Computed values

MgGaAlSe2TeS in No. 1
functional: revM06
conventional cell volume (7 atoms): 183.3 Å³

TiNF in No. 216
functional: DFT (PBE)
conventional cell volume: 119.6 Å³
number of formula units Z: 4

Co2Ni3Si10 in No. 139
functional: DFT (r2SCAN)
conventional cell volume (Z = 2): 379.9 Å³
volume per atom: 12.66 Å³

In2Te in No. 63
functional: rev-vdW-DF2
conventional cell volume: 385.0 Å³
number of atoms in the cell: 12

ZrAsSe in No. 71
functional: DFT (PBEsol)
conventional cell volume (Z = 4): 238.4 Å³

NaTaN2 in No. 166
functional: DFT (r2SCAN)
conventional cell volume (hexagonal axes): 142.7 Å³
number of formula units Z: 3

Cu3GaN in No. 221
functional: DFT (PBEsol)
conventional cell volume: 60.05 Å³
number of atoms in the cell: 5

Hf2ZrV2O10 in R3m
functional: PET-OMat-S (machine-learned potential)
conventional cell volume (hexagonal axes): 464.3 Å³
number of atoms in the cell: 45
volume per atom: 10.32 Å³

MgIrAgIn in No. 216
functional: MS-B86bl
conventional cell volume: 272.8 Å³
number of atoms in the cell: 16

Hg5BeSe5Te in No. 25
functional: PET-OMAD-S (machine-learned potential)
conventional cell volume (12 atoms): 329.9 Å³

Ni5Zn8 in I-43m
functional: DFT-LDA
conventional cell volume: 605.8 Å³
number of atoms in the cell: 52
volume per atom: 11.65 Å³

InB3O6 in Ibam
functional: DFT (r2SCAN)
conventional cell volume: 370.0 Å³
number of formula units Z: 4

Zr7B2N6 in No. 164
functional: DFT (r2SCAN)
conventional cell volume: 175.8 Å³
number of atoms in the cell: 15
volume per atom: 11.72 Å³

Mg12AuIn3 in No. 123
functional: DFT (r2SCAN)
conventional cell volume: 341.4 Å³
number of atoms in the cell: 16

NbAs in No. 109
functional: rev-vdW-DF2
conventional cell volume: 142.1 Å³
number of formula units Z: 4

ZnCoF5 in No. 14
functional: r²SCAN+U
conventional cell volume: 332.6 Å³
number of formula units Z: 4
volume per atom: 11.88 Å³

NbW2 in C2/m
functional: hybrid DFT (HSE06)
conventional cell volume (Z = 4): 196.2 Å³
volume per atom: 16.35 Å³

KRbIn2As2O in No. 8
functional: hybrid DFT (HSE06)
conventional cell volume (Z = 2): 381.3 Å³

CrTe5 in Cmmm
functional: DFT (PBEsol)
conventional cell volume: 347.7 Å³
number of atoms in the cell: 12

Ta2Nb2Co in No. 139
functional: hybrid DFT (HSE06)
conventional cell volume (Z = 2): 162.5 Å³
volume per atom: 16.25 Å³

SrUS3 in Pnma
functional: DFT (r2SCAN)
conventional cell volume: 489.6 Å³
number of formula units Z: 4

ordered ScGa0.5Al0.5O3 in No. 8
functional: MACE-MPA-0 (machine-learned potential)
conventional cell volume (20 atoms): 237.1 Å³

hexagonal ZnSe
functional: DFT-LDA
conventional cell volume (Z = 2): 86.28 Å³

ZnGaPS in No. 160
functional: DFT-LDA
conventional cell volume (hexagonal axes): 232.3 Å³
number of atoms in the cell: 12

BaSr2SnCl8 in No. 47
functional: r²SCAN+rVV10
conventional cell volume: 345.1 Å³
number of formula units Z: 1
volume per atom: 28.76 Å³

NiCoO2 in No. 166
functional: MACE-MPA-0 (machine-learned potential)
conventional cell volume (hexagonal axes, 12 atoms): 125.7 Å³

ScAl2InN4 in No. 166
functional: MACE-MPA-0 (machine-learned potential)
conventional cell volume (hexagonal axes): 249.3 Å³
number of formula units Z: 3

TiMn2Sn in No. 40
functional: MACE-MPA-0 (machine-learned potential)
conventional cell volume (16 atoms): 252.5 Å³

CuV3O9 in No. 188
functional: DFT (r2SCAN)
conventional cell volume (Z = 2): 435.0 Å³
volume per atom: 16.73 Å³

Be4GeSi2BC3N in No. 160
functional: DFT (r2SCAN)
conventional cell volume (hexagonal axes, 36 atoms): 322.2 Å³

Mn3Ga9Ge in P63/mmc
functional: DFT (r2SCAN)
conventional cell volume: 407.9 Å³
number of atoms in the cell: 26

Cd5Te4Se in P3m1
functional: DFT (r2SCAN)
conventional cell volume: 679.0 Å³
number of formula units Z: 2